Simulation summary

At the r2SCAN, of the electrons alone, at long wavelengths level, monoclinic WO3 (P21/c) shows a refractive index n of 2.308 and a refractive index anisotropy (Δn) of 0.319. Experimentally, it has a refractive index of 2.5 (single crystal, 298 K, mean of principal indices, modified Chaulnes method) and a size of the birefringence of 0.42 (single crystal, 298 K, maximum birefringence, modified Chaulnes method).

At the r²SCAN level, hcp Hf (P6_3/mmc, #194) shows an in-plane ρλ product of 15.21 10⁻¹⁶ Ω m² and a c-axis resistivity–mean free path product of 12.31 10⁻¹⁶ Ω m².